S2Se4Ti3 in P3m1, no. 156 by optB88-vdW → unit cell volume 195.0 Å³, number of atoms in the cell 9, volume per atom 21.66 Å³
ordered Ge0.125Si0.875 in R-3m, no. 166 by PBEsol → conventional cell volume (hexagonal axes, 48 atoms) 978.0 Å³, volume per atom 20.37 Å³
CoLaSi in P4/nmm, no. 129 by PBE → conventional cell volume (6 atoms) 120.5 Å³, volume per atom 20.08 Å³
As3Ga2In2P in Pm, no. 6 by PBE → cell volume V 206.4 Å³, number of formula units Z 1
Ru3Al2Ge in P2/m by r²SCAN → cell volume V 79.76 Å³, number of atoms in the cell 6
Hf5NiSn3 in P6_3/mcm, no. 193 by r²SCAN → cell volume V (Z = 2) 364.9 Å³
BBiRb2S4 in P2_1/m, no. 11 by r²SCAN → unit cell volume 457.9 Å³, number of atoms in the cell 16
Cs2LiO4P in Cmc2_1, no. 36 by r²SCAN → unit cell volume (Z = 4) 567.4 Å³